{"formula": "rhombohedral BaTa2O11As2", "sg": "#155", "case": "neutral missing O atom", "xc": "r2SCAN", "M_tot(with vacancy) − M_tot(pristine) [Bohr magnetons]": 0.00}